Compound  Space group  Functional  Result
MgCd2Zn3Se6  No. 157  PET-OMat-S (machine-learned potential)  cell volume V 314.5 Å³; number of formula units Z 1; volume per atom 26.21 Å³
SrAgSb  No. 194  DFT (r2SCAN)  cell volume V 171.7 Å³; number of formula units Z 2
InAlNSb  No. 8  DFT (PBE)  cell volume V (Z = 2) 163.5 Å³
Sc2SiI2  No. 166  r2SCAN+D4  cell volume V (hexagonal axes, 15 atoms) 425.1 Å³